crystal & symmetry & method & result \\
\hline
Ti4Rh2Pt2Cu3AgAl4 & I-42m & HSE06 & unit-cell volume 460.2 Å³; number of formula units Z 2 \\
Sn2Ge5Si & Ama2 & SevenNet-l3i5+D3(BJ) (machine-learned potential) & unit cell volume 797.7 Å³; number of formula units Z 4 \\
BaSn2Te3 & P-3m1 & PBEsol & unit cell volume (Z = 1) 208.3 Å³; volume per atom 34.71 Å³ \\
Ca2SnS4 & Ama2 & PBE & unit-cell volume 701.0 Å³; number of atoms in the cell 28 \\
LiV3Se6 & P-3m1 & PBE+D3(BJ) & unit cell volume (Z = 1) 177.5 Å³ \\
TaPtSe4 & P2/m & optB88-vdW & conventional cell volume 141.8 Å³; number of formula units Z 1; volume per atom 23.63 Å³ \\
BaTlO6I & P312 & HSE06 & conventional cell volume (Z = 1) 149.9 Å³ \\
MgCd3Si4P8 & P-4 & HSEsol & volume of the conventional unit cell 331.0 Å³; number of formula units Z 1; volume per atom 20.69 Å³ \\
MgTi3Ru4 & R-3m & PBEsol & unit-cell volume (hexagonal axes, 24 atoms) 340.1 Å³; volume per atom 14.17 Å³ \\
Rb2BaZn2S4 & P1 & PBEsol & volume of the conventional unit cell (18 atoms) 505.0 Å³; volume per atom 28.06 Å³ \\
CaY3H6 & R-3m & r2SCAN & unit cell volume (hexagonal axes, 60 atoms) 871.2 Å³ \\
Y2Rh2CoSn5 & Cmc21 & PBE & volume of the conventional unit cell (40 atoms) 838.0 Å³; volume per atom 20.95 Å³ \\